Compound  Symmetry  System  Method  Result
In2Se3-tet on MgPSe3  -  -  r2SCAN+rVV10  binding energy 11.77 meV/Å²; spacing 3.609 Å; interface dipole 0.029 eV
FeGe  Pnma  -  r²SCAN  nearest neighbours (Fe–Ge) 2.38 Å
InRuO4  P2/c  -  r²SCAN  shear modulus 75 GPa; Young's modulus 199 GPa
BaWC2  Pnma  -  r²SCAN  formation energy 0.0 eV/atom
Y6Pt2In  Immm  -  r²SCAN  interband ε2 (0.5 eV) 58; interband ε2 (0.75 eV) 38; interband ε2 (1 eV) 40; interband ε2 (1.25 eV) 33; interband ε2 (1.5 eV) 25; interband ε2 (2 eV) 16
Hf3FeGa3Ge2  P-62m  -  r²SCAN  field gradient Vzz (Ga) -9.25 ×10²¹ V/m²; field gradient's asymmetry (Ga) 0.17; quadrupole coupling size (Ga) 38.2 MHz; highest NQR line (Ga) 19.2 MHz; field gradient Vzz (Ge) -6.76 ×10²¹ V/m²; field gradient's asymmetry (Ge) 0.02
ordered Mg0.5Hg0.5S  P3m1  -  r²SCAN  largest shear thickness coupling k2 7.0 %; largest clamped film e31f 0.53 C/m²; largest harvesting figure 2.9 GPa
BeSiAsP  Cc  substitutional Ni on the Be site  r2SCAN with HSE06 band edges  zero phonon line (hole capture at charge -1) 1.10 eV; relaxation energy (hole capture at charge -1) 0.14 eV; mean phonon energy (hole capture at charge -1) 36 meV; lower bound on the Huang Rhys factor (hole capture at charge -1) 4.0; classical barrier to nonradiative capture (hole capture at charge -1) 1.59 eV; emission peak if radiative (hole capture at charge -1) 0.96 eV
La2PdO2  I4/mmm  -  r²SCAN  bulk over shear modulus 2.95; longitudinal sound speed 3.75 km/s; transverse sound speed 1.81 km/s; mean sound speed 2.04 km/s; Debye temperature 221 K; minimum lattice thermal conductivity 0.54 W/(m K)
Sc4BiSb3  Cmmm  -  MACE-MPA-0 (machine-learned potential)  lowest optical phonon at the zone centre (negative if imaginary) 58.05 cm⁻¹
Bi2Ga4O9  Pbam  -  r²SCAN  mean Bader basin volume (Bi) 20.9 Å³; mean Bader basin volume (Ga) 7.8 Å³; mean Bader basin volume (O) 13.6 Å³
La3RuIn  P63/mmc  -  r²SCAN  width of hyperbolic range 0.00 eV; mean interband ε2 from 800 to 2500 nm 46
Cs4AgAuBi2  C2/m  -  PBEsol  volume 42 Å³/atom
NiMn15O32  R-3m  -  r2SCAN+U  mean Bader charge (Ni) 1.53 e; mean Bader charge (Mn) 1.99 e; mean Bader charge (O) -0.98 e
MnPdSeS3  Cm  +1.6% [010] uniaxial strain, lateral dimensions fixed  r2SCAN+rVV10  mean distance to the nearest neighbour 2.376 Å; shortest distance from Pd to its first shell of neighbours 2.396 Å; longest distance from Pd to its first shell of neighbours 2.499 Å
Tl2ZnSiTe4  I-42m  -  HSE06  calculated band gap 1.0 eV
Pt8Ga  I4/mmm  -  r²SCAN  bulk modulus 260 GPa
Ba2SrGe2  Immm  -  r²SCAN  interband ε2 (3 eV) 10; interband ε2 (5 eV) 4.3
Sn3Hg3S2Te4  Pm  -  MACE-MPA-0 (machine-learned potential)  volume 30 Å³/atom
Zn5O8H8Br6  P-1  -  evGW0 from r2SCAN  least direct gap by evGW0 3.55 eV
Ca2IrIn3  P63/mmc  -  r²SCAN  electrons per atom (filled shells, Ir 5d) 8.3; band centre from the Fermi level (filled shells, Ir 5d) -2.01 eV; electrons per atom (filled shells, In 5s) 1.2; band centre from the Fermi level (filled shells, In 5s) -5.82 eV; electrons per atom (filled shells, In 5p) 2.6; band centre from the Fermi level (filled shells, In 5p) -2.73 eV
YPd4Ga2  P42/mnm  -  r²SCAN  reflectance (450 nm) 54 %; reflectance (550 nm) 59 %; reflectance (633 nm) 60 %; reflectance (650 nm) 60 %
ZrTi4S8  R-3m  -  r²SCAN  magnetisation 0.040 T; spin polarisation at Fermi level 30 %
PaSn4S7  Cm  -  r2SCAN+rVV10  plasma frequency 1.43 eV; rms Fermi velocity 2.23 ×10⁵ m/s; resistivity times mean free path 55.9 ×10⁻¹⁶ Ω m²; lowest plasma frequency 0.63 eV; highest plasma frequency 1.74 eV; resistivity times mean free path along best axis 35.7 ×10⁻¹⁶ Ω m²